When Sr4CaZn (P4/mmm) is calculated with DFT-r2SCAN (remark: metallic, and in good metals electrons carry most of the heat), the bulk over shear modulus is 1.70, the longitudinal sound speed is 3.15 km/s, the transverse sound speed is 1.81 km/s, the mean sound speed is 2.01 km/s, the Debye temperature is 169 K and the minimum lattice thermal conductivity is 0.30 W/(m K).
When L12 Ag$_{3}$Au (Pm-3m) is calculated with DFT-r2SCAN (remark: metallic, and in good metals electrons carry most of the heat), the bulk over shear modulus is 3.87, the longitudinal sound speed is 3.52 km/s, the transverse sound speed is 1.54 km/s, the mean sound speed is 1.74 km/s, the Debye temperature is 200 K and the minimum lattice thermal conductivity is 0.55 W/(m K).
We ran DFT-r2SCAN on Be2SnGeP4 (I-4) and found that its bulk over shear modulus is 1.37, its longitudinal sound speed is 6.71 km/s, its transverse sound speed is 4.08 km/s, its mean sound speed is 4.51 km/s, its Debye temperature is 506 K and its minimum lattice thermal conductivity is 1.2 W/(m K).
When tetragonal Mn$_{2}$ZnAl (P4/mmm) is calculated with DFT-r2SCAN (remark: metallic, and in good metals electrons carry most of the heat), the bulk over shear modulus is 1.36, the longitudinal sound speed is 5.33 km/s, the transverse sound speed is 3.25 km/s, the mean sound speed is 3.59 km/s, the Debye temperature is 442 K and the minimum lattice thermal conductivity is 1.1 W/(m K).